Ca5Zn2Ga (space group I4/mcm) / r2SCAN / magnetic moment per formula unit: 0.30 μB
MoRuNiAl (space group F-43m) / WC (remark: another spin order may be lower) / magnetic moment per formula unit: 0.74 μB
TmOs2Si2 (space group #139) / r2SCAN (remark: 4f moments left out) / magnetic moment per formula unit: 0.00 μB
Fe2OBr4 (space group #12) / r²SCAN+U+rVV10 / magnetic moment per formula unit: 0.00 μB
Ca2H2(CN2) (space group #164) / r²SCAN+rVV10 / magnetic moment per formula unit: 0.00 μB
CaNiBN (space group #129) / r2SCAN / magnetic moment per formula unit: 0.00 μB
Sc2HfZrN4 (space group #123) / PBEsol / magnetic moment per formula unit: 0.00 μB
Sc2TiAl (space group #225) / SCAN+rVV10 (remark: other calculations of this phase find no net moment) / magnetic moment per formula unit: 3.56 μB
CaIn4Cl6 (space group #128) / r²SCAN+rVV10 / magnetic moment per formula unit: 0.00 μB
CaRhO3 (space group Pbam) / r2SCAN (remark: the magnetic order is undecided) / magnetic moment per formula unit: 1.0 μB
FeIr5 (space group #10) / r2SCAN / magnetic moment per formula unit: 0.00 μB
Y2CoNi (space group #123) / r2SCAN (remark: another spin order may be lower) / magnetic moment per formula unit: 0.75 μB
NaCo3(HAsO4)2(AsO4) (space group #15) / r²SCAN+U / magnetic moment per formula unit: 0.00 μB
Fe5Si3 (space group #193) / PBE (remark: other calculations of this phase find no net moment) / magnetic moment per formula unit: 7.58 μB
RbFeF3 (space group #12) / r2SCAN / magnetic moment per formula unit: 2.0 μB
ThTiCl8 (space group C2) / r²SCAN+rVV10 / magnetic moment per formula unit: 0.00 μB
TiCoSn (space group F-43m) / vdW-DF-cx / magnetic moment per formula unit: 0.00 μB
TaMoSe2S2 (space group #187) / r²SCAN+rVV10 / magnetic moment per formula unit: 0.57 μB
HgNiO2 (space group #166) / r2SCAN / magnetic moment per formula unit: 0.00 μB
Ag2SiO3 (silver metasilicate) (space group #19) / r²SCAN+rVV10 / magnetic moment per formula unit: 0.00 μB
CoCu (space group #221) / r2SCAN (remark: another spin order may be lower) / magnetic moment per formula unit: 1.79 μB
TlAgTe2 (space group P4/nmm) / r²SCAN+rVV10 / magnetic moment per formula unit: 0.00 μB
Ca8La8Co7CrNb8O48 (space group #1) / r²SCAN+U / magnetic moment per formula unit: 1.00 μB
MnCr2SeS3 (space group #8) / r2SCAN / magnetic moment per formula unit: 11.00 μB
Ni8Si (space group #139) / MN15-L / magnetic moment per formula unit: 4.25 μB
Co4Si (space group #87) / BEEF-vdW / magnetic moment per formula unit: 4.80 μB
Mn2Au (space group #191) / PBE / magnetic moment per formula unit: 0.00 μB
V6NiGe (space group #200) / r2SCAN / magnetic moment per formula unit: 3.08 μB
Cu2CrCl6 (space group #146) / rev-vdW-DF2+SOC (remark: another spin order may be lower) / magnetic moment per formula unit: 2.01 μB
Tl2DyCl5 (space group Pnma) / r²SCAN+rVV10 (remark: 4f moments left out) / magnetic moment per formula unit: 0.00 μB
CsC8P (space group #12) / r2SCAN / magnetic moment per formula unit: 0.00 μB
RhIr4 (space group I4/m) / r2SCAN / magnetic moment per formula unit: 0.00 μB